At the r²SCAN level, NaAgO (I4/mmm, no. 139) shows a density of 4.79 g/cm³ and an energy above competing phases of -39 meV/atom.
At the r2SCAN+D3(BJ) level, a nanosheet of 1T-TiSe<sub>2</sub> (3-layer) shows a density of states within about 0.2 eV of the Fermi level of 0.230 states/eV per atom.